AgH3F6 in P-1, triclinic by r2SCAN+rVV10 => electron effective mass 3.50 m_e
aluminum niobate in P2/c, monoclinic by TPSS => electron effective mass 1.38 m_e